{"formula": "Os2GeSi2", "sg": "Pbcn", "case": "temperature: 300", "xc": "DFT-r2SCAN", "lattice thermal conductivity in its best direction at 300 K by the Boltzmann equation in r2SCAN [W/(m K)]": 6.30, "mean lattice thermal conductivity with one isotope of each element at 300 K by the Boltzmann equation in r2SCAN [W/(m K)]": 5.23, "share of the heat-carrying phonons' scattering that is by four-phonon collisions at 300 K by the Boltzmann equation in r2SCAN [%]": 5.0, "free path beyond which half of the heat is carried at 300 K by the Boltzmann equation in r2SCAN [nm]": 80.2, "lattice thermal conductivity along a at 300 K by the Boltzmann equation in r2SCAN [W/(m K)]": 4.15, "lattice thermal conductivity along b at 300 K by the Boltzmann equation in r2SCAN [W/(m K)]": 5.03}